{"compound": "Rh2Zn intermetallic", "space_group": "#12", "method": "DFT-r2SCAN", "absorption of a small sphere in water (400 to 700 nm) [μm²/μm³]": 11, "absorption of a small sphere in water (700 to 1350 nm) [μm²/μm³]": 2.9}